With SevenNet-l3i5 (machine-learned potential), we obtain for ordered BeS0.2Te0.8 (R3m) (under biaxial strain of +2% in the (10-10) plane, other dimensions fixed) (remark: without LO-TO splitting) a highest-frequency Γ mode without LO–TO splitting of 501 cm⁻¹.
With r2SCAN, we obtain for Chevrel phase CdMo6S8 an absorptive part ε_2 of the interband dielectric function averaged from 800 to 2500 nm of 6.5.